Calculated properties

compound  space group  case  theory  remark  result
orthorhombic ordered Mg₀.₅Zn₀.₅O  Pmc2₁  Li(Mg)  HSE06  further charges may be stable  ZPL energy for electron capture by the 0 charge state 3.10 eV; ⟨ħω⟩ (e⁻ capture, initial q = 0) 53 meV; emission peak energy for radiative electron capture in charge state 0 2.15 eV
orthorhombic NH₄CoPO₄·H₂O  Pnma  -  r2SCAN+U+rVV10  -  Co quadrupolar coupling constant CQ (absolute value) 103 MHz; highest zero-field quadrupole resonance frequency of the Co nuclei 21.7 MHz; Vzz(P) -1.71 ×10²¹ V/m²; EFG asymmetry parameter η at the P site 0.83
tetragonal In₈RhLa₂  P4/mmm  -  r2SCAN  -  ħω_p 4.5 eV; root-mean-square Fermi velocity 0.73 ×10⁶ m/s; logarithmic moment ωln of the Eliashberg function 10 meV; Allen–Dynes root-mean-square phonon frequency ω2 12 meV; Eliashberg function moment 2∫ω α²F(ω) dω 50 meV²; λ-weighted median phonon energy 10 meV
stibioclaudetite (SbAsO₃)  -  Hᵢ  r2SCAN+rVV10 with HSE06 band edges  -  transition level (+/-) above Ev 3.06 eV; transition level (+/-) below Ec 1.44 eV
GeSiTe3  P-31m  -  r2SCAN+D4  -  calculated density 5.49 g/cc; ΔE vs. competing phases 15 meV atom⁻¹; DOS at EF 0.47 per eV per atom
orthorhombic SnAl₂S₄  Cccm  electrons  r2SCAN + SOC  -  maximum S²σ/τ at room temperature for abs(S) ≥ 100 μV/K 5.3 ×10¹⁰ W/(m K² s)
tetragonal Ru₂GdGeSi  I4mm  -  PBEsol  -  volume 16.9 Å3/atom
hexagonal ThRb₂F₆  P6̄2m  -  r2SCAN  -  mean Rb Bader volume 24.5 Å3; mean Th Bader volume 16.7 Å3; mean F Bader volume 15.1 Å3